First-principles data

Q: What does r2SCAN+rVV10 give for Li₂PtTe (lithium platinum telluride) (space group F-43m)?
A: The unit cell volume is 258.7 Å³ and the number of atoms in the cell is 16.

Q: What does r2SCAN+D3(BJ)-ATM give for YIn3AlN5 (space group R3m)?
A: The unit cell volume (hexagonal axes) is 449.0 Å³ and the number of formula units Z is 3.